Calculations on CoC8O4F4·4H2O (P-1) with r²SCAN+U+rVV10 yield an electron effective mass m* of 7.00 m₀.

Calculations on ordered Ga<sub>0.5</sub>Al<sub>0.5</sub>Sb<sub>0.75</sub>As<sub>0.25</sub> (Pmm2) with r²SCAN yield an electron effective mass m* of 0.13 m₀.

Calculations on Na<sub>3</sub>SnSi<sub>3</sub>O<sub>9</sub>F (C2/m) with r²SCAN yield an electron effective mass m* of 0.54 m₀.

Calculations on ilmenite CdSnO3 (R-3) with r²SCAN+D3(BJ)-ATM yield an electron effective mass m* of 0.21 m₀.

With r²SCAN+U, we obtain for NaMnAlF<sub>6</sub> (P-31c) an electron effective mass m* of 0.59 m₀.

With PBEsol, we obtain for AlGa3Te6 (P1) an electron effective mass m* of 0.18 m₀.

With r²SCAN+rVV10, we obtain for K<sub>3</sub>Ce<sub>2</sub>HoS<sub>6</sub> (C2/m) an electron effective mass m* of 1.00 m₀.

With r²SCAN+rVV10, we obtain for C<sub>4</sub>H<sub>4</sub>N<sub>6</sub>O<sub>2</sub> (P2<sub>1</sub>/c) an electron effective mass m* of 2.80 m₀.

With r²SCAN, we obtain for Hg<sub>3</sub>SbI<sub>3</sub> (Pm) an electron effective mass m* of 0.08 m₀.

With r²SCAN, we obtain for Mg4Sn3GeP8 (P1) (remark: doubtful) an electron effective mass m* of 0.88 m₀.

With GLLB-SC, we obtain for AgHF<sub>2</sub> (silver hydrogen difluoride) (P6<sub>3</sub>/mmc) (ε<sub>biax</sub> = +2.4% in the (0001) plane) (remark: doubtful: the differences between the cells may be largely numerical noise or rounding) an electron effective mass m* of 0.69 m₀.

Calculations on NH4CoPO4·H2O (Pmn21) with r²SCAN+U+rVV10 yield an electron effective mass m* of 32.00 m₀.

With r²SCAN, we obtain for SrVHTeO<sub>6</sub> (P2<sub>1</sub>/c) an electron effective mass m* of 4.60 m₀.

With r²SCAN, we obtain for Cu3MoO5(SO4) (Pnma) an electron effective mass m* of 10.00 m₀.

With r²SCAN, we obtain for MgAl<sub>2</sub>TeO<sub>6</sub> (C2/c) an electron effective mass m* of 1.40 m₀.

With PBEsol+D3, we obtain for Ca<sub>4</sub>O<sub>3</sub>F<sub>2</sub> (C2/m) an electron effective mass m* of 0.80 m₀.

With r²SCAN+rVV10, we obtain for AgCl<sub>4</sub>F (C2/c) an electron effective mass m* of 1.40 m₀.

Calculations on RbTl<sub>2</sub>Br<sub>3</sub> (Immm) with r²SCAN+rVV10 yield an electron effective mass m* of 0.67 m₀.

With HSE06+D3(BJ), we obtain for Cu<sub>3</sub>AuF<sub>8</sub> (C2/m) (remark: not the ground state; doubtful) an electron effective mass m* of 3.07 m₀.

With r²SCAN+rVV10, we obtain for C<sub>5</sub>H<sub>11</sub>IN<sub>2</sub>OS (P-1) an electron effective mass m* of 5.60 m₀.

Calculations on Na<sub>2</sub>ZnGeCl<sub>6</sub> (R3) with PBEsol yield an electron effective mass m* of 0.81 m₀.

Calculations on LiLuNiGe (F-43m) with r²SCAN yield an electron effective mass m* of 0.52 m₀.

With r²SCAN+rVV10, we obtain for K2PdP2S6 (Pnma) an electron effective mass m* of 3.60 m₀.

With r²SCAN, we obtain for Li2GeF6 (P321) an electron effective mass m* of 0.84 m₀.